Formula; Space group; Method; Result
LiEu4(CN2)3I3; P63/mmc, hexagonal; r2SCAN; "number of electrons in occupied 2p states per N atom 3.9; occupied N 2p band center relative to the valence band maximum -5.98 eV; number of electrons in occupied 5p states per I atom 5.4; occupied I 5p band center relative to the valence band maximum -5.17 eV"
Zr-Ru-In compound Zr4Ru2In5; P2/m, monoclinic; r2SCAN; "dip position in the reflection spectrum 420 nm; R at the reflectance dip 49 %"